{"formula": "BaSi₆N₈", "sg": "Imm2", "case": "calculated at 600 K", "xc": "r²SCAN", "median free path of the heat carriers [nm]": 13, "thermal-conductivity-weighted median phonon group velocity [km s⁻¹]": 3.9, "median phonon scattering time for heat-carrying modes [ps]": 3.2}
{"formula": "dimagnesium silicate", "sg": "P3̄m1", "case": "calculated at 300 K", "xc": "r²SCAN", "median free path of the heat carriers [nm]": 18, "thermal-conductivity-weighted median phonon group velocity [km s⁻¹]": 4.6, "median phonon scattering time for heat-carrying modes [ps]": 3.8}
{"formula": "magnesium silicon diphosphide", "sg": "Pna2₁", "case": "calculated at 300 K", "xc": "r²SCAN", "median free path of the heat carriers [nm]": 210, "thermal-conductivity-weighted median phonon group velocity [km s⁻¹]": 3.7, "median phonon scattering time for heat-carrying modes [ps]": 47}
{"formula": "SrAl₂SiO₃N₂", "sg": "P2₁2₁2₁", "case": "calculated at 300 K", "xc": "r²SCAN", "median free path of the heat carriers [nm]": 7.0, "thermal-conductivity-weighted median phonon group velocity [km s⁻¹]": 2.7, "median phonon scattering time for heat-carrying modes [ps]": 3.4}
{"formula": "MgNi₃F₈", "sg": "R3̄m", "case": "calculated at 300 K", "xc": "r2SCAN+U+rVV10", "median free path of the heat carriers [nm]": 22, "thermal-conductivity-weighted median phonon group velocity [km s⁻¹]": 3.1, "median phonon scattering time for heat-carrying modes [ps]": 6.7}
{"formula": "Ba3Al4O9", "sg": "P-1", "case": "at 600 K", "xc": "r²SCAN", "median free path of the heat carriers [nm]": 19, "thermal-conductivity-weighted median phonon group velocity [km s⁻¹]": 2.4, "median phonon scattering time for heat-carrying modes [ps]": 6.6}
{"formula": "BaGa₂Te₄", "sg": "P4/nbm", "case": "calculated at 300 K", "xc": "r2SCAN+rVV10", "median free path of the heat carriers [nm]": 37, "thermal-conductivity-weighted median phonon group velocity [km s⁻¹]": 1.5, "median phonon scattering time for heat-carrying modes [ps]": 23}
{"formula": "ordered Mg₀.₂₅Zn₀.₇₅Se", "sg": "P4̄3m", "case": "calculated at 600 K", "xc": "r²SCAN", "median free path of the heat carriers [nm]": 51, "thermal-conductivity-weighted median phonon group velocity [km s⁻¹]": 2.1, "median phonon scattering time for heat-carrying modes [ps]": 20}